{"formula": "TiW3S7Te", "sg": "P3m1, no. 156", "xc": "r2SCAN+D3(BJ)", "volume [Å³/atom]": 19.0}
{"formula": "AgAlSe2", "sg": "P3m1", "case": "+1% uniaxial strain along [1-100]", "xc": "GGA-PBEsol", "remark": "without LO-TO splitting", "highest zone-center phonon [cm-1]": 358}
{"formula": "intermetallic Ba2AuSn2", "sg": "C2/m, no. 12", "xc": "r²SCAN", "unscreened plasma energy of free electrons [eV]": 1.97, "least unscreened plasma energy over polarisations [eV]": 1.29, "lowest plasmon [eV]": 10.16, "sunlight absorbed by an opaque piece [%]": 56, "daylight through a 10 nm film [%]": 30, "width of hyperbolic range [eV]": 0.02}
{"formula": "CuZn2GaS4", "sg": "I-42m", "case": "Zn on Ga's site, in the growth that favours it most", "xc": "r2SCAN with HSE06 band edges", "formation energy with Fermi level in mid gap [eV]": -0.08}
{"formula": "α-ZnP2O6", "sg": "C2/c, no. 15", "case": "point defect N_O, on the 8f position with (x, y, z) = (0.15, 0.49, 0.46)", "xc": "r2SCAN with HSE06 band edges", "remark": "further charges may be stable", "emission width at 300 K (electron capture at charge 0) [eV]": 0.89}
{"formula": "beryllium magnesium tin arsenide (BeMgSn2As4)", "sg": "I-42m, no. 121", "xc": "PET-OMat-S+D3(BJ) (machine-learned potential)", "lowest optical phonon at the zone centre (negative if imaginary) [cm⁻¹]": 68.27}
{"formula": "intermetallic LaPdAg4", "sg": "F-43m, no. 216", "xc": "r²SCAN", "unscreened plasma energy of free electrons [eV]": 4.03, "lowest plasmon [eV]": 9.74, "plasmonic quality −ε1/ε2 at 633 nm": 0.45, "sunlight absorbed by an opaque piece [%]": 40, "daylight through a 10 nm film [%]": 35, "mean interband ε2 from 800 to 2500 nm": 37}
{"formula": "strontium rhodium bismuth nitride (Sr2RhBiN)", "sg": "P4/mmm, no. 123", "xc": "r2SCAN+rVV10", "permittivity at 633 nm (ε1)": -1.1, "permittivity at 633 nm (ε2)": 4.8}